DFT results

| compound | symmetry | functional | volume of the unit cell (Z = 2) [Å³] |
|---|---|---|---|
| Ca3Mg4 | P63/m | r²SCAN | 427.7 |